DFT results

Calculations on cubic Cu6DyNaO8 in Pm-3 with DFT-HSE06 (remark: with a line 93% as strong at 516 cm⁻¹) yield a wavenumber of the most intense infrared band calculated with HSE06 of 402 cm-1.